Simulation summary

GdMgPd (P-62m) | DFT-r2SCAN | Gd 5d contribution to N(EF) in states per eV per Gd atom 1.02 | Gd 4f contribution to N(EF) in states per eV per Gd atom 0.042 | Pd 4d contribution to N(EF) in states per eV per Pd atom 0.12
YCo3Al2 (P6/mmm) | DFT-r2SCAN | Y 4d contribution to N(EF) in states per eV per Y atom 0.37 | Co 3d contribution to N(EF) in states per eV per Co atom 0.95 | Al 3p contribution to N(EF) in states per eV per Al atom 0.26
Co3Rh2Se8 (C2/m) | DFT-r2SCAN | Co 3d contribution to N(EF) in states per eV per Co atom 0.40 | Rh 4d contribution to N(EF) in states per eV per Rh atom 0.27 | Se 4p contribution to N(EF) in states per eV per Se atom 0.29
Y3CuGa2 (Pnma) | DFT-r2SCAN | Y 4d contribution to N(EF) in states per eV per Y atom 0.77 | Cu 3d contribution to N(EF) in states per eV per Cu atom 0.14 | Ga 4s contribution to N(EF) in states per eV per Ga atom 0.013 | Ga 4p contribution to N(EF) in states per eV per Ga atom 0.64
Sc5Ir4Pd (P4/mmm) | DFT-r2SCAN | Sc 3d contribution to N(EF) in states per eV per Sc atom 0.22 | Ir 5d contribution to N(EF) in states per eV per Ir atom 0.14 | Pd 4d contribution to N(EF) in states per eV per Pd atom 0.16
Ba3Ta4MoO15 (P4/mbm) | r2SCAN+U | Ba 5d contribution to N(EF) in states per eV per Ba atom 0.003 | Ta 5d contribution to N(EF) in states per eV per Ta atom 0.006 | Mo 4d contribution to N(EF) in states per eV per Mo atom 0.31 | O 2p contribution to N(EF) in states per eV per O atom 0.013
BaCrSe3 (C222_1) | r2SCAN+rVV10 | Ba 5d contribution to N(EF) in states per eV per Ba atom 0.10 | Cr 3d contribution to N(EF) in states per eV per Cr atom 0.33 | Se 4p contribution to N(EF) in states per eV per Se atom 0.68
Y2PO (Pmmn) | DFT-r2SCAN | Y 4d contribution to N(EF) in states per eV per Y atom 0.51 | P 3p contribution to N(EF) in states per eV per P atom 0.047 | O 2p contribution to N(EF) in states per eV per O atom 0.017
ScAl3 (P63/mmc) | DFT-r2SCAN | Sc 3d contribution to N(EF) in states per eV per Sc atom 0.65 | Al 3p contribution to N(EF) in states per eV per Al atom 0.24
Hf9W4Ni (P63/mmc) | DFT-r2SCAN | Hf 5d contribution to N(EF) in states per eV per Hf atom 0.75 | W 5d contribution to N(EF) in states per eV per W atom 0.72 | Ni 3d contribution to N(EF) in states per eV per Ni atom 0.41
AgAuZn (Imm2) | DFT-r2SCAN | Ag 4d contribution to N(EF) in states per eV per Ag atom 0.039 | Au 5d contribution to N(EF) in states per eV per Au atom 0.061 | Zn 3d contribution to N(EF) in states per eV per Zn atom 0.005
Y4Ni2AlGe4 (C2/m) | DFT-r2SCAN | Y 4d contribution to N(EF) in states per eV per Y atom 0.37 | Ni 3d contribution to N(EF) in states per eV per Ni atom 0.45 | Al 3p contribution to N(EF) in states per eV per Al atom 0.17 | Ge 4s contribution to N(EF) in states per eV per Ge atom 0.013 | Ge 4p contribution to N(EF) in states per eV per Ge atom 0.19